Computed values

Within DFT (r2SCAN), Ti3RuSe6 in No. 148 is found to have an average Bader volume of Ti of 9.8 Å^3, an average Bader volume of Ru of 15.4 Å^3 and an average Bader volume of Se of 25.3 Å^3.
Within DFT (r2SCAN), Y2CoIrB2N2 in No. 115 is found to have an average Bader volume of Y of 12.9 Å^3, an average Bader volume of Co of 11.1 Å^3, an average Bader volume of Ir of 18.0 Å^3, an average Bader volume of B of 5.7 Å^3 and an average Bader volume of N of 14.8 Å^3.
Within DFT (r2SCAN), Ti6CoRh in No. 139 is found to have an average Bader volume of Ti of 14.1 Å^3, an average Bader volume of Co of 17.3 Å^3 and an average Bader volume of Rh of 22.3 Å^3.
MgCu14Si in No. 38 was studied in DFT (r2SCAN), where its average Bader volume of Mg equals 4.9 Å^3, its average Bader volume of Cu equals 12.1 Å^3 and its average Bader volume of Si equals 15.2 Å^3.
Within DFT (r2SCAN), Zr2NiPd in No. 38 is found to have an average Bader volume of Zr of 14.7 Å^3, an average Bader volume of Ni of 19.4 Å^3 and an average Bader volume of Pd of 22.7 Å^3.
Within DFT (r2SCAN), Sc4Mg5Ni2 in No. 10 is found to have an average Bader volume of Sc of 14.5 Å^3, an average Bader volume of Mg of 22.3 Å^3 and an average Bader volume of Ni of 31.7 Å^3.
Within DFT (r2SCAN), Hf2MoCo in No. 123 is found to have an average Bader volume of Hf of 14.5 Å^3, an average Bader volume of Mo of 21.0 Å^3 and an average Bader volume of Co of 18.1 Å^3.
V2Mo2C3 in No. 12 was studied in DFT (r2SCAN), where its average Bader volume of V equals 8.4 Å^3, its average Bader volume of Mo equals 13.7 Å^3 and its average Bader volume of C equals 9.9 Å^3.
Within DFT (r2SCAN), CaHf4Rh5 in No. 123 is found to have an average Bader volume of Ca of 13.9 Å^3, an average Bader volume of Hf of 13.1 Å^3 and an average Bader volume of Rh of 22.8 Å^3.
Y3Au2In9 in No. 71 was studied in DFT (r2SCAN), where its average Bader volume of Y equals 18.5 Å^3, its average Bader volume of Au equals 25.7 Å^3 and its average Bader volume of In equals 25.6 Å^3.
Ba3Ge4As6 in P21/m was studied in r²SCAN+rVV10, where its average Bader volume of Ba equals 27.9 Å^3, its average Bader volume of Ge equals 19.7 Å^3 and its average Bader volume of As equals 32.1 Å^3.
Within DFT (r2SCAN), LaCu2Al5 in Immm is found to have an average Bader volume of La of 22.7 Å^3, an average Bader volume of Cu of 26.0 Å^3 and an average Bader volume of Al of 13.1 Å^3.